DFT results

| compound | symmetry | theory | Δn | refractive index n | measured |
|---|---|---|---|---|---|
| TlPbAcCl6 | Imm2 | r²SCAN, of the electrons alone, at long wavelengths | 0.007 | 1.913 | - |
| thorium oxycarbonate | Amm2 | r²SCAN, of the electrons alone | 0.129 | 1.965 | - |
| Pb$_2$SnTeSe$_2$ | P$\bar{3}$m1 | r²SCAN, of the electrons alone, at long wavelengths | 0.023 | 4.962 | - |
| antimony pentachloride | P6$_3$/mmc | r²SCAN, of the electrons alone | 0.088 | 1.691 | - |
| BiInTe3 | R3m | r²SCAN, of the electrons alone, at long wavelengths | 0.377 | 4.405 | - |
| gallium iodide (Ga$_2$I$_3$) | R$\bar{3}$ | r²SCAN, of the electrons alone, at long wavelengths | 0.145 | 2.274 | - |
| BaSnP$_2$Se$_6$ | P2$_1$ | r²SCAN, of the electrons alone, at long wavelengths | 0.066 | 2.669 | - |
| radium titanium oxide (RaTiO$_3$) | P6$_3$/mmc | HSE06, of the electrons alone, at long wavelengths | 0.301 | 2.012 | - |
| HgGeTe$_5$ | I$\bar{4}$ | r²SCAN, of the electrons alone, at long wavelengths | 0.626 | 4.100 | - |
| palladium platinum phosphide (PdPtP$_4$) | P2$_1$/c | r²SCAN, of the electrons alone, at long wavelengths | 0.035 | 4.663 | - |
| cesium copper zirconium selenide (CsCuZrSe$_3$) | Cmcm | r²SCAN, of the electrons alone, at long wavelengths | 1.036 | 2.914 | - |
| sodium hexafluorotitanate | P321 | r²SCAN, of the electrons alone, at long wavelengths | 0.011 | 1.443 | refractive index 1.412 (at 589 nm, least principal value) |
| cesium silver bismuth bromide double perovskite | - | r²SCAN, of the electrons alone, at long wavelengths | 0.000 | 2.146 | - |
| cesium telluride (Cs$_2$Te$_3$) | Cmc2$_1$ | r²SCAN, of the electrons alone, at long wavelengths | 1.215 | 2.737 | - |
| BaIn2Te4 | Cccm | r²SCAN, of the electrons alone, at long wavelengths | 0.428 | 2.734 | - |
| Mo$_4$O$_{11}$Br$_2$ | C2 | r²SCAN, of the electrons alone, at long wavelengths | 0.415 | 2.305 | - |
| potassium thallium chloride (KTlCl$_2$) | P4/mmm | r²SCAN, of the electrons alone, at long wavelengths | 0.080 | 1.896 | - |
| SrZnAsF | P4/nmm | r²SCAN, of the electrons alone | 0.667 | 2.614 | - |
| CaThP2 | R-3m | r²SCAN, of the electrons alone, at long wavelengths | 0.283 | 3.370 | - |
| KBeBO$_3$ | P2$_1$ | r²SCAN, of the electrons alone, at long wavelengths | 0.062 | 1.584 | - |
| potassium mercury selenide (K$_2$HgSe$_2$) | Pbam | r²SCAN, of the electrons alone | 0.480 | 2.049 | - |
| In2TeSe4 | I4/m | r²SCAN, of the electrons alone, at long wavelengths | 0.472 | 3.012 | - |
| hafnium carbodiimide | C2/m | r²SCAN, of the electrons alone | 0.991 | 2.153 | - |
| lead squarate | C2/m | r²SCAN, of the electrons alone | 0.796 | 1.992 | - |
| Li2AgBiBr6 | C2 | r²SCAN, of the electrons alone, at long wavelengths | 0.140 | 2.101 | - |
| strontium hafnium nitride (SrHfN$_2$) | P6$_3$/mmc | r²SCAN, of the electrons alone, at long wavelengths | 0.018 | 2.876 | - |
| CsCl$_2$F$_7$ | C2/m | HSE06, of the electrons alone, at long wavelengths | 0.281 | 1.410 | - |
| BiTeI | Pnma | r²SCAN, of the electrons alone, at long wavelengths | 0.610 | 3.210 | - |
| K2Sn2O3 | I213 | r²SCAN, of the electrons alone, at long wavelengths | 0.000 | 2.177 | - |
| zinc-blende CuCl | F-43m | r²SCAN, of the electrons alone, at long wavelengths | 0.000 | 2.127 | refractive index 1.973 (at 589 nm) |
| magnesium oxalate | P2$_1$/c | r²SCAN, of the electrons alone, at long wavelengths | 0.143 | 1.665 | - |
| rubidium potassium selenide (RbKSe$_3$) | Cmc2$_1$ | r²SCAN, of the electrons alone | 0.760 | 2.298 | - |